Task: estimate the r²SCAN+U result for NiTaO4 (I41md).
Answer: entropy of lattice vibrations at 50 K 6.6 J/(mol K), entropy of lattice vibrations at 100 K 25.2 J/(mol K), entropy of lattice vibrations at 200 K 70.2 J/(mol K), entropy of lattice vibrations at 298 K 110.4 J/(mol K), entropy of lattice vibrations at 600 K 199.8 J/(mol K) and entropy of lattice vibrations at 1000 K 272.4 J/(mol K)

Q: What does r2SCAN meta-GGA give for CuMgAs2O7 (P21/c)?
A: The entropy of lattice vibrations at 50 K is 13 J/(mol K), the entropy of lattice vibrations at 100 K is 52 J/(mol K), the entropy of lattice vibrations at 200 K is 136 J/(mol K), the entropy of lattice vibrations at 298 K is 207 J/(mol K), the entropy of lattice vibrations at 600 K is 365 J/(mol K) and the entropy of lattice vibrations at 1000 K is 496 J/(mol K).

Task: estimate the r²SCAN+rVV10 result for antifluorite Na2Se.
Answer: entropy of lattice vibrations at 50 K 11.1 J/(mol K), entropy of lattice vibrations at 100 K 37.8 J/(mol K), entropy of lattice vibrations at 200 K 80.1 J/(mol K), entropy of lattice vibrations at 298 K 108.0 J/(mol K), entropy of lattice vibrations at 600 K 159.0 J/(mol K) and entropy of lattice vibrations at 1000 K 197.1 J/(mol K)

Task: estimate the r2SCAN meta-GGA result for Y3MnGaS7 (P63).
Answer: entropy of lattice vibrations at 50 K 30 J/(mol K), entropy of lattice vibrations at 100 K 107 J/(mol K), entropy of lattice vibrations at 200 K 252 J/(mol K), entropy of lattice vibrations at 298 K 356 J/(mol K), entropy of lattice vibrations at 600 K 556 J/(mol K) and entropy of lattice vibrations at 1000 K 706 J/(mol K)

Q: What does r2SCAN meta-GGA give for YCu2O4 (C2/c)?
A: The entropy of lattice vibrations at 50 K is 5.6 J/(mol K), the entropy of lattice vibrations at 100 K is 27.3 J/(mol K), the entropy of lattice vibrations at 200 K is 81.2 J/(mol K), the entropy of lattice vibrations at 298 K is 129.5 J/(mol K), the entropy of lattice vibrations at 600 K is 235.2 J/(mol K) and the entropy of lattice vibrations at 1000 K is 320.6 J/(mol K).

Task: estimate the r²SCAN+rVV10 result for BaCaZnP2 (Cmc21).
Answer: entropy of lattice vibrations at 50 K 18.0 J/(mol K), entropy of lattice vibrations at 100 K 56.0 J/(mol K), entropy of lattice vibrations at 200 K 120.5 J/(mol K), entropy of lattice vibrations at 298 K 165.0 J/(mol K), entropy of lattice vibrations at 600 K 249.0 J/(mol K) and entropy of lattice vibrations at 1000 K 312.0 J/(mol K)

Q: What does r²SCAN+U give for Mg3MnO4 (Pmmm)?
A: The entropy of lattice vibrations at 50 K is 2.4 J/(mol K), the entropy of lattice vibrations at 100 K is 16.8 J/(mol K), the entropy of lattice vibrations at 200 K is 72.8 J/(mol K), the entropy of lattice vibrations at 298 K is 127.2 J/(mol K), the entropy of lattice vibrations at 600 K is 248.0 J/(mol K) and the entropy of lattice vibrations at 1000 K is 345.6 J/(mol K).

Q: What does r²SCAN+rVV10 give for LiBaBi (P63/mmc)?
A: The entropy of lattice vibrations at 50 K is 27.0 J/(mol K), the entropy of lattice vibrations at 100 K is 58.5 J/(mol K), the entropy of lattice vibrations at 200 K is 100.5 J/(mol K), the entropy of lattice vibrations at 298 K is 128.1 J/(mol K), the entropy of lattice vibrations at 600 K is 178.8 J/(mol K) and the entropy of lattice vibrations at 1000 K is 216.6 J/(mol K).